formula	space group	method	result	expt.
NiAs-type ScTe	P63/mmc	r²SCAN+rVV10	hull distance 0.0 meV/atom; cohesive energy 4.72 eV/atom; density of states at the Fermi energy 0.68 per eV per atom; bare Sommerfeld coefficient 3.20 mJ/(mol K²); ρ_calc 5.66 g/cm³; formation energy per atom including spin-orbit coupling -1.353 eV/atom	density = 5.65 g/cm³ (hexagonal, 298 K)
SrAl₁₂ intermetallic	I4/mmm	r2SCAN	hull distance 51 meV/atom; cohesive energy 3.50 eV/atom; density of states at the Fermi energy 0.41 per eV per atom; bare Sommerfeld coefficient 12.5 mJ/(mol K²); ρ_calc 2.90 g/cm³	-